* Ba2 S4 Ti1 (space group Pnma, No. 62): r2SCAN cell volume (28 atoms) 782.6 Å³, volume per atom 27.95 Å³
* CaMgRh2N2 (space group P4/mmm): r2SCAN volume of the unit cell (Z = 1) 86.05 Å³
* F3 Mn1 (space group Pbam, No. 55): r2SCAN+U unit cell volume 111.7 Å³, number of atoms in the cell 8
* Pb3 S2 Se4 Ta3 (space group P321, No. 150): PBE unit-cell volume 288.9 Å³, number of formula units Z 1, volume per atom 24.08 Å³